{"formula": "CsMoO8ScW", "sg": "#156", "xc": "RPBE", "unit-cell volume (Z = 1) [Å³]": 268.7, "volume per atom [Å³]": 22.39}